Simulation summary

r²SCAN gives K3AuGe4 in Pmmn a strongest infrared line of 109 cm-1, a strongest infrared line's intensity of 124 km/mol, a total infrared intensity of 469 km/mol and a highest polar longitudinal frequency of 264 cm-1.
r²SCAN+U and HSE06 gives rhombohedral Co3B7O13Cl boracite a strongest infrared line of 996 cm-1, a strongest infrared line's intensity of 2922 km/mol, a total infrared intensity of 21336 km/mol and a highest polar longitudinal frequency of 1413 cm-1.
PBEsol+U gives GdTiO3 in Pnma a strongest infrared line of 359 cm-1, a strongest infrared line's intensity of 785 km/mol, a total infrared intensity of 4873 km/mol and a highest polar longitudinal frequency of 649 cm-1.
r²SCAN+U and HSE06 gives CrTiF6 in P-1 a strongest infrared line of 512 cm-1, a strongest infrared line's intensity of 1049 km/mol, a total infrared intensity of 3557 km/mol and a highest polar longitudinal frequency of 711 cm-1.
r²SCAN predicts that K2BeF4 in Pnma has a strongest infrared line of 833 cm-1, a strongest infrared line's intensity of 457 km/mol, a total infrared intensity of 1821 km/mol and a highest polar longitudinal frequency of 907 cm-1.
r²SCAN predicts that La5InS8 in I-4 has a strongest infrared line of 182 cm-1, a strongest infrared line's intensity of 2451 km/mol, a total infrared intensity of 8571 km/mol and a highest polar longitudinal frequency of 296 cm-1.
r²SCAN gives Sr6YGa(BO3)6 in R-3 a strongest infrared line of 1208 cm-1, a strongest infrared line's intensity of 6670 km/mol, a total infrared intensity of 23159 km/mol and a highest polar longitudinal frequency of 1348 cm-1.
r²SCAN predicts that Hg3AsS4Cl in P63mc has a strongest infrared line of 203 cm-1, a strongest infrared line's intensity of 682 km/mol, a total infrared intensity of 2244 km/mol and a highest polar longitudinal frequency of 383 cm-1.